Computed values

At the HSE06 level, TaSi (space group Pnma) shows a conventional cell volume (8 atoms) of 121.1 Å³.
According to PBE+D3(BJ), AsIn3P2 (space group P3m1, no. 156) has a unit-cell volume (6 atoms) of 160.4 Å³.
At the MACE-MPA-0 (machine-learned potential) level, In4Ga2P3As3 (space group Cm) shows a cell volume of 625.3 Å³, a number of formula units Z of 2 and a volume per atom of 26.05 Å³.
At the PBE level, F6MnZn (space group R-3, no. 148) shows a conventional cell volume (hexagonal axes, 24 atoms) of 306.0 Å³.
At the BLYP level, AlCu2ScSe4 (space group I-42m, no. 121) shows a volume of the conventional unit cell of 396.8 Å³, a number of atoms in the cell of 16 and a volume per atom of 24.80 Å³.
At the r²SCAN+D3(BJ) level, MgSe4Tl2 (space group R-3m, no. 166) shows a unit cell volume (hexagonal axes, 21 atoms) of 590.7 Å³ and a volume per atom of 28.13 Å³.
At the r²SCAN level, Be4IrAl (space group F-43m) shows a volume of the unit cell (Z = 4) of 226.3 Å³ and a volume per atom of 9.431 Å³.
According to r²SCAN, GeO8SiZr2 (space group I-4, no. 82) has a cell volume of 244.2 Å³ and a number of formula units Z of 2.
According to PBEsol, GaIn5Sb6 (space group P3m1, no. 156) has a unit cell volume of 403.7 Å³ and a number of formula units Z of 1.
At the rMS-RPBEl level, O4PtSr2 (space group Cmmm, no. 65) shows a cell volume V of 243.2 Å³, a number of formula units Z of 2 and a volume per atom of 17.37 Å³.
According to r²SCAN, C4CoV4 (space group I4/mmm, no. 139) has a conventional cell volume (Z = 2) of 168.3 Å³ and a volume per atom of 9.350 Å³.
At the r²SCAN level, BeO2Zn (space group I-42d, no. 122) shows a conventional cell volume of 144.2 Å³, a number of atoms in the cell of 16 and a volume per atom of 9.012 Å³.
At the r²SCAN level, C6FSr (space group P-3m1, no. 164) shows a cell volume (Z = 2) of 181.0 Å³.
At the PBE+U level, Eu3Ge4Ir4 (space group I-43m, no. 217) shows a unit-cell volume (22 atoms) of 464.6 Å³.
According to PBEsol, B2 RuTi has a unit cell volume of 28.26 Å³ and a number of formula units Z of 1.
According to r²SCAN, HfSi4Ti3 (space group Pm, no. 6) has a unit-cell volume of 122.6 Å³ and a number of formula units Z of 1.